First-principles data

According to r²SCAN+rVV10, Cs2CrNp2Se6 (No. 12) has a total magnetic moment per formula unit of 10.00 μB.
At the PBE0 level, BaCaSiO3(CN2) (No. 9) shows a total magnetic moment per formula unit of 0.00 μB.
At the r2SCAN level, Ga3Al2SbAs4 (No. 8) shows a total magnetic moment per formula unit of 0.00 μB.
At the r²SCAN+rVV10 level, KLiCdTe2 (No. 119) shows a total magnetic moment per formula unit of 0.00 μB.
At the PBEsol level, PuOs2 (No. 227) shows a total magnetic moment per formula unit of 4.30 μB.
According to r²SCAN+rVV10, Na2BeB2O5 (C2/c) has a total magnetic moment per formula unit of 0.00 μB.
At the r²SCAN+D4 level, AsTeS (No. 32) shows a total magnetic moment per formula unit of 0.00 μB.
According to r2SCAN, KAg2In3 (No. 63) has a total magnetic moment per formula unit of 0.00 μB.
According to r2SCAN, Au2SO4 (No. 21) has a total magnetic moment per formula unit of 0.00 μB.
According to LDA, MnS2 (No. 205) (remark: other calculations of this phase find no net moment) has a total magnetic moment per formula unit of 1.00 μB.
At the vdW-DF-C09 level, BaCoO3 (Cmcm) (remark: other calculations of this phase find no net moment) shows a total magnetic moment per formula unit of 1.80 μB.
At the r2SCAN level, Fe2Rh6Ir (No. 12) shows a total magnetic moment per formula unit of 0.00 μB.
According to r2SCAN, V3MnFe2 (No. 123) has a total magnetic moment per formula unit of 1.87 μB.
At the optB86b-vdW level, TaMoSe (No. 129) shows a total magnetic moment per formula unit of 0.00 μB.
At the r2SCAN level, Ti2Ni3Si (No. 194) shows a total magnetic moment per formula unit of 1.63 μB.
At the r2SCAN level, Ca3MgHf3ZrO12 (No. 146) shows a total magnetic moment per formula unit of 0.00 μB.
According to r2SCAN, Sb16O23 (No. 113) has a total magnetic moment per formula unit of 0.00 μB.
According to r2SCAN, Mn3Se2S (Cmcm) has a total magnetic moment per formula unit of 0.00 μB.
At the r²SCAN+rVV10 level, K3NbO2Br4 (No. 38) shows a total magnetic moment per formula unit of 0.00 μB.
At the r2SCAN level, CsNa2YBi2 (P1) shows a total magnetic moment per formula unit of 0.00 μB.
At the r²SCAN+rVV10 level, ZnBeTe2 (No. 29) shows a total magnetic moment per formula unit of 0.00 μB.
According to AM05, UNiP2 (No. 129) (remark: another spin order may be lower) has a total magnetic moment per formula unit of 1.01 μB.
According to r2SCAN, SrNbWO6 (No. 31) has a total magnetic moment per formula unit of 0.00 μB.
According to PBEsol, Ga8Sn (No. 139) has a total magnetic moment per formula unit of 0.00 μB.